Calculated properties

| compound | symmetry | system | theory | result |
|---|---|---|---|---|
| FeNaS₃ | R3̄, #148 | +2% equibiaxial strain in (0001) | WC | lowest optical phonon at the zone centre (negative if imaginary) 59.33 cm⁻¹ |
| Sn₄SSe₃ | R3̄m, #166 | in the unit cell of Pb₄SSe₃ | GGA-PBEsol | lowest optical phonon at the zone centre (negative if imaginary) -62.93 cm⁻¹ |
| AlGa₃P₃Sb | Amm2, #38 | - | GGA-PBEsol | lowest optical phonon at the zone centre (negative if imaginary) 47.45 cm⁻¹ |
| AlIn₅As₂Sb₄ | P3m1, #156 | -1% equibiaxial strain in (0001) | MACE-MPA-0 (machine-learned potential) | lowest optical phonon at the zone centre (negative if imaginary) 22.13 cm⁻¹ |
| NaNCO | Cmcm, #63 | - | r2SCAN+D3(BJ) | lowest optical phonon at the zone centre (negative if imaginary) 91.07 cm⁻¹ |
| TiSTe | R3̄m, #166 | - | rVV10 | lowest optical phonon at the zone centre (negative if imaginary) 22.45 cm⁻¹ |
| L21 SnPd₂Y | - | at 2.5 GPa | PET-OMAD-S (machine-learned potential) | lowest optical phonon at the zone centre (negative if imaginary) 76.83 cm⁻¹ |
| Sn₄NiPd | P4/mmm, #123 | - | MACE-MPA-0 (machine-learned potential) | lowest optical phonon at the zone centre (negative if imaginary) 60.10 cm⁻¹ |
| Hg₃CdS₃Se | R3m, #160 | - | PET-OMAD-S (machine-learned potential) | lowest optical phonon at the zone centre (negative if imaginary) 18.94 cm⁻¹; mean lattice thermal conductivity at 300 K 0.580 W/(m K); lattice thermal conductivity across the c axis at 300 K 0.714 W/(m K); lattice thermal conductivity along the c axis at 300 K 0.311 W/(m K); mean lattice thermal conductivity at 300 K with a single isotope of each element 0.583 W/(m K) |
| In₃BP₄ | P4̄m2, #115 | - | MACE-MPA-0 (machine-learned potential) | lowest optical phonon at the zone centre (negative if imaginary) 55.59 cm⁻¹ |
| Ga₂SrB₂O₇ | R32, #155 | - | SevenNet-l3i5 (machine-learned potential) | lowest optical phonon at the zone centre (negative if imaginary) -56.91 cm⁻¹ |
| Ag₅Hf | P4/mmm, #123 | +1% equibiaxial strain in (001) | r²SCAN | lowest optical phonon at the zone centre (negative if imaginary) 55.27 cm⁻¹ |